Simulation summary

crystal & symmetry & functional & result \\
\hline
LiZn13 & Fm-3c & r2SCAN meta-GGA & plasma frequency 3.93 eV; Fermi-surface rms average of v_F 9.58 ×10⁵ m/s; ρλ 31.0 ×10⁻¹⁶ Ω m² \\
Hf4Al2CN & P-3m1 & r2SCAN meta-GGA & cell volume per atom 16.1 Å³/atom \\